Calculated properties

Crystal	Symmetry	System	Theory	Maximum principal long-wavelength index of refraction	Single-oscillator energy E0 [eV]
Zn2Ge3O8	P4332, No. 212	gap: own	r2SCAN, with independent particles	1.93	9.1
CaNb2O4	Pbcm	gap: G0W0	r2SCAN with the gap of G0W0@r2SCAN, with independent particles	2.95	4.5